Computed values

## Cr2Co3Ir3 (P-6m2, #187)
r2SCAN results
reflectance (450 nm): 64 %
reflectance (550 nm): 68 %
reflectance (633 nm): 67 %
reflectance (650 nm): 67 %

## La3Ru2Sn3 (C2/m, #12)
r2SCAN results
reflectance (450 nm): 50 %
reflectance (550 nm): 53 %
reflectance (633 nm): 53 %
reflectance (650 nm): 52 %

## Ir2PdZn8 (Immm, #71)
r2SCAN results
reflectance (450 nm): 51 %
reflectance (550 nm): 58 %
reflectance (633 nm): 59 %
reflectance (650 nm): 59 %

## ScHf3C4 (P2/c, #13)
r2SCAN results
reflectance (450 nm): 38 %
reflectance (550 nm): 45 %
reflectance (633 nm): 50 %
reflectance (650 nm): 51 %

## ScZr2Zn6 (P6/mmm, #191)
r2SCAN results
reflectance (450 nm): 42 %
reflectance (550 nm): 46 %
reflectance (633 nm): 50 %
reflectance (650 nm): 51 %

## Chevrel-phase YbMo6S8
r2SCAN results
reflectance (450 nm): 39 %
reflectance (550 nm): 47 %
reflectance (633 nm): 44 %
reflectance (650 nm): 43 %

## Ni2Sb3 (R-3c, #167)
r2SCAN results
reflectance (450 nm): 59 %
reflectance (550 nm): 61 %
reflectance (633 nm): 61 %
reflectance (650 nm): 62 %

## Sr3Au4Sb2 (C2/m, #12)
r2SCAN+rVV10 results
reflectance (450 nm): 51 %
reflectance (550 nm): 51 %
reflectance (633 nm): 48 %
reflectance (650 nm): 46 %

## LaRuPO (P4/nmm)
r2SCAN results
reflectance (450 nm): 40 %
reflectance (550 nm): 37 %
reflectance (633 nm): 48 %
reflectance (650 nm): 48 %

## TaMo3 (P2_1/m, #11)
r2SCAN results
reflectance (450 nm): 59 %
reflectance (550 nm): 58 %
reflectance (633 nm): 60 %
reflectance (650 nm): 60 %

## Ho2Mo2C3 (C2/m)
r2SCAN results
reflectance (450 nm): 42 %
reflectance (550 nm): 42 %
reflectance (633 nm): 44 %
reflectance (650 nm): 45 %

## LaRh2P2 (P4/nmm)
r2SCAN results
reflectance (450 nm): 42 %
reflectance (550 nm): 43 %
reflectance (633 nm): 51 %
reflectance (650 nm): 51 %

## ordered Zr0.5Ti0.5Cr2 (F-43m, #216)
r2SCAN results
reflectance (450 nm): 57 %
reflectance (550 nm): 59 %
reflectance (633 nm): 61 %
reflectance (650 nm): 61 %

## CeCrGe3 (P6_3/mmc, #194)
r2SCAN results
reflectance (450 nm): 52 %
reflectance (550 nm): 53 %
reflectance (633 nm): 55 %
reflectance (650 nm): 55 %

## CaNiGe2Si (I4mm, #107)
r2SCAN results
reflectance (450 nm): 57 %
reflectance (550 nm): 52 %
reflectance (633 nm): 51 %
reflectance (650 nm): 52 %

## Hf6O (R-3)
r2SCAN results
reflectance (450 nm): 51 %
reflectance (550 nm): 52 %
reflectance (633 nm): 54 %
reflectance (650 nm): 53 %

## LaPtZnGe2 (I-4m2)
r2SCAN results
reflectance (450 nm): 51 %
reflectance (550 nm): 50 %
reflectance (633 nm): 50 %
reflectance (650 nm): 50 %

## YbCuGe (P6_3/mmc, #194)
r2SCAN results
reflectance (450 nm): 55 %
reflectance (550 nm): 62 %
reflectance (633 nm): 66 %
reflectance (650 nm): 66 %

## Zr3NiPt2ZnAl2 (Amm2)
r2SCAN results
reflectance (450 nm): 52 %
reflectance (550 nm): 57 %
reflectance (633 nm): 59 %
reflectance (650 nm): 59 %

## BiNbSe2 (R-3m, #166)
r2SCAN results
reflectance (450 nm): 47 %
reflectance (550 nm): 53 %
reflectance (633 nm): 56 %
reflectance (650 nm): 59 %

## Ta2NbIr (Ama2)
r2SCAN results
reflectance (450 nm): 66 %
reflectance (550 nm): 62 %
reflectance (633 nm): 63 %
reflectance (650 nm): 62 %

## SrCa2In2Ge (Cmcm)
r2SCAN results
reflectance (450 nm): 48 %
reflectance (550 nm): 46 %
reflectance (633 nm): 48 %
reflectance (650 nm): 48 %

## Y4MgRu3 (P4/mmm)
r2SCAN results
reflectance (450 nm): 42 %
reflectance (550 nm): 48 %
reflectance (633 nm): 54 %
reflectance (650 nm): 54 %

## Li2SrCu2As2 (R-3m, #166)
r2SCAN results
reflectance (450 nm): 38 %
reflectance (550 nm): 38 %
reflectance (633 nm): 38 %
reflectance (650 nm): 38 %

## ScHfMo4 (F-43m)
r2SCAN results
reflectance (450 nm): 62 %
reflectance (550 nm): 68 %
reflectance (633 nm): 65 %
reflectance (650 nm): 65 %

## AcAg2Zn3 (P6/mmm)
r2SCAN results
reflectance (450 nm): 64 %
reflectance (550 nm): 59 %
reflectance (633 nm): 60 %
reflectance (650 nm): 61 %

## MgAlB4 (Pbam)
r2SCAN results
reflectance (450 nm): 28 %
reflectance (550 nm): 53 %
reflectance (633 nm): 63 %
reflectance (650 nm): 61 %

## SrLaAg2Ge2 (P-3m1, #164)
r2SCAN results
reflectance (450 nm): 39 %
reflectance (550 nm): 50 %
reflectance (633 nm): 51 %
reflectance (650 nm): 50 %

## Hf2NbSn (P4/mmm, #123)
r2SCAN results
reflectance (450 nm): 51 %
reflectance (550 nm): 53 %
reflectance (633 nm): 52 %
reflectance (650 nm): 53 %

## Sc5RuIr4 (P4/mmm, #123)
r2SCAN results
reflectance (450 nm): 33 %
reflectance (550 nm): 50 %
reflectance (633 nm): 64 %
reflectance (650 nm): 66 %

## Y8P3NSe3 (R-3m, #166)
r2SCAN results
reflectance (450 nm): 28 %
reflectance (550 nm): 20 %
reflectance (633 nm): 26 %
reflectance (650 nm): 28 %

## Y2Ag3AuAl4 (P-4m2, #115)
r2SCAN results
reflectance (450 nm): 45 %
reflectance (550 nm): 41 %
reflectance (633 nm): 57 %
reflectance (650 nm): 62 %